DFT results

compound  symmetry  case  method  remark  result
(001)-oriented LiSr2NH2 surface  Pnma, no. 62  terminated by H (out of LiH), with Li (out of LiH) and Sr beneath  DFT (r2SCAN)  -  γ_surf 0.38 J m-2
Rb6Mn3Cl14 (rubidium manganese chloride)  P3, no. 143  -  r2SCAN+U+rVV10  -  energy above the convex hull 60 meV atom⁻¹; calculated density 2.68 g/cm³
CuNCO  P2_1/m, no. 11  (001)-plane biaxial strain: +0.75%  G0W0+BSE  -  EB of the lowest-lying direct exciton 1.334 eV; optical gap (lowest bright exciton) 4.313 eV; refractive index at 589 nm including excitonic effects 1.925
P-4m2 AlInAs2(100) [zincblende (110)] on F-43m TiCoSb(110)  -  -  r2SCAN+rVV10  -  work of separation W_sep 2.34 J m-2; minimum distance across the interface d_min 2.36 Å; interface dipole Δ 0.128 eV
Ca2Ta2O7 (calcium tantalum oxide)  Cmc2_1, no. 36  -  DFT (r2SCAN)  -  Raman shift Δν̃ of the most intense peak 821 cm⁻¹; percentage of the total Raman spectral area in the strongest line 16; scattering efficiency of the strongest Raman line 130 ×10⁻⁹ per cm per sr; combined scattering efficiency of all Raman-active modes 830 ×10⁻⁹ per cm per sr; average electronic permittivity εel 4.17
Hf-Nb-Ru compound HfNbRu2  Fm-3m, no. 225  -  DFT (r2SCAN)  -  Im ε_inter at ħω = 3 eV 26; Im ε_inter at ħω = 5 eV 13
CaAuGe  Pnma  -  DFT (r2SCAN)  -  resistivity × MFP, worst axis 96.7 ×10⁻¹⁶ Ω m²
(10-11)-oriented Y8Si3AsTe4 surface  R-3m, no. 166  terminated by 2 Y, with Si2Te2 beneath  r2SCAN+rVV10  -  electron work function 2.10 eV
Pt3Si  P21/m  -  DFT (r2SCAN)  -  N(EF) 0.35 per eV per atom
IrPdSi2 (iridium palladium silicide)  P2_1/m, no. 11  -  DFT (PBEsol)  -  incompressibility 198 GPa
Ag3CrO4Cl  P4/nmm, no. 129  -  DFT (r2SCAN)  -  linear pressure coefficient of Eg -59.3 meV/GPa; theoretical band gap volume deformation potential 3.98 eV; theoretical slope of the minimum direct gap vs. ln(V/V0) 4.03 eV; hydrostatic bulk modulus 67.2 GPa
C8H14N2O9  P21  -  r2SCAN+rVV10  -  energy above the convex hull 132 meV atom⁻¹; cohesive energy per atom 4.64 eV atom⁻¹; calculated density 1.75 g/cm³
La12Co6Te (lanthanum cobalt telluride)  Im-3, no. 204  -  DFT (r2SCAN)  -  total magnetic moment per atom 0.03 Bohr magnetons per atom
SrCuTeF  P4/nmm, no. 129  substitutional Tb on the Sr site (Tb_Sr)  r2SCAN with HSE06 band edges  -  ZPL energy for hole capture by the 0 charge state 1.62 eV; lattice relaxation energy for hole capture by the 0 charge state 0.58 eV; average phonon energy for hole capture in charge state 0 15 meV; classical energy barrier for hole capture by multiphonon emission at charge 0 0.48 eV; PL band maximum ħω_max for radiative capture of a VBM hole in charge state 0 1.05 eV; photoluminescence linewidth at 300 K for recombination of a valence-band hole with the defect in charge state 0 0.41 eV
CsSrTiBr6 (cesium strontium titanium bromide)  P1, no. 1  -  r2SCAN+U+rVV10  -  energy above the convex hull 62 meV atom⁻¹; calculated density 4.20 g/cm³
SrY2O4(100) [Pnma]/MgF2(110) [P4_2/mnm]  -  -  r2SCAN+rVV10 with HSE06 band edges  -  valence band discontinuity ΔEv (positive if higher in SrY2O4) 4.90 eV; conduction band discontinuity ΔEc (positive if higher in SrY2O4) 0.57 eV
WCo2Rh  Cmcm  -  r2SCAN+SOC  -  Co orbital moment for magnetization along the b axis 0.058 Bohr magnetons; Rh orbital moment for magnetization along the b axis 0.003 Bohr magnetons; Co orbital moment for magnetization along the c axis 0.062 Bohr magnetons; Rh orbital moment for magnetization along the c axis -0.004 Bohr magnetons
CoPtGa2O6 (cobalt platinum gallium oxide)  C2/c, no. 15  -  r2SCAN+U  -  max. atomic moment 2.58 Bohr magnetons; magnetization 0.00 T; E(lowest non-FM order) − E(FM) -2 meV per magnetic atom
PbHf(BO3)2  R-3  -  DFT (r2SCAN)  -  shear modulus μ 50 GPa; Young's modulus 130 GPa
substitutional Pb on the Ge site at the GaAs/Ge(001) interface  -  areal density 1.55 × 10¹⁴ cm⁻²  DFT (r2SCAN)  -  solute segregation energy ΔE_seg referenced to a bulk-like site in Ge -0.24 eV; band offset shift (GaAs − Ge) 0.06 eV
Se2S  P2_1, no. 4  -  r2SCAN+rVV10  -  electron band mass 0.63 m_e
GaCrMoO6 (gallium chromium molybdenum oxide)  P4_2nm, no. 102  -  r2SCAN+U and HSE06  -  maximum e33 over all directions 0.52 C m⁻²; piezoelectric coefficient d33 maximized over crystal orientation 2.0 pC/N; largest piezoelectric shear constant d 4.7 pC/N; hydrostatic charge coefficient dh (absolute value) 1.1 pC/N; maximum longitudinal piezoelectric voltage coefficient 8.5 mV m/N; highest thickness coupling coefficient k_t² 0.4 %
Eu-Zn compound EuZn  Pm-3m, no. 221  -  DFT (r2SCAN)  -  shear modulus μ 26.6 GPa; Young's modulus 64.5 GPa; Poisson's ratio ν 0.21; calculated density 7.02 g/cm³; hydrostatic bulk modulus 37.2 GPa; A^U 0.49
Cs2HfO3 (cesium hafnium oxide)  Cmce, no. 64  -  hybrid DFT (HSE06)  doubtful: it includes the strain energy of another functional's geometry  formation enthalpy -2.52 eV atom⁻¹